We ran PET-OMat-S (machine-learned potential) on Np₂Te₅ (P4₂/nmc) (uniaxial strain ε = +1% along [110]) and found that its energy relative to the unstrained cell is 0.405 meV/atom and its uniaxial stress, positive in tension is 0.450 GPa. We ran r2SCAN on K₂O₆OsTl₃ (C2/m) and found that its Curie temperature is 117 K, its mean field temperature is 237 K, its Curie Weiss temperature is 237 K and its magnon bandwidth is 229 meV. We ran r2SCAN on the (10-11) surface of LiAuGe2Cl6 (R-3) (remark: may be polar) and found that its surface energy is 0.16 J/m2. We ran PBEsol+D3 on MgHg3Te4 (P-43m) and found that its volume is 33.6 Å³/atom. We ran PBEsol on PtAu4Ag (Cmc21) and found that its density of states within about 0.4 eV of the Fermi level is 0.359 states/eV per atom. When C₁₆H₃₀Si₂ (P1̄) is calculated with r2SCAN+rVV10, the mean electron effective mass is 18.00 m_e. When Ge₂La₂NiPd (P6̄m2) is calculated with r2SCAN, the interband ε2 (3 eV) is 10 and the interband ε2 (5 eV) is 7.6. We ran r2SCAN on LiRhS₂ (P3̄m1) (strained +3% in shear between [0001] and [11̄00]) (remark: without LO-TO splitting) and found that its highest zone-center phonon frequency is 327 cm-1. We ran r2SCAN+rVV10 with HSE06 band edges on Cr on Mg's site in MgHgSe2 (P-4m2) (remark: further charges may be stable) and found that its zero phonon line (hole capture at charge 0) is 0.90 eV, its relaxation energy (hole capture at charge 0) is 0.34 eV, its mean phonon energy (hole capture at charge 0) is 18 meV, its lower bound on the Huang Rhys factor (hole capture at charge 0) is 18.5, its classical barrier to nonradiative capture (hole capture at charge 0) is 0.23 eV and its emission peak if radiative (hole capture at charge 0) is 0.56 eV. We ran r2SCAN+rVV10 on K2BaHgCl6 (R3) and found that its energy above hull is 91 meV/atom, its cohesive energy is 3.27 eV/atom, its density is 3.28 g/cm³ and its formation energy with spin-orbit coupling is -2.001 eV/atom. When Sc4TiPt5 (P4/mmm) is calculated with r2SCAN, the mean Bader charge (Sc) is 1.68 e, the mean Bader charge (Ti) is 1.60 e and the mean Bader charge (Pt) is -1.66 e. We ran r2SCAN on ClGdMoO₄ (C2/m) (at T = 300 K) and found that its frequency below which heat is carried in 100 nm grains (50%) is 48 cm-1 and its frequency below which heat is carried in 100 nm grains (90%) is 214 cm-1.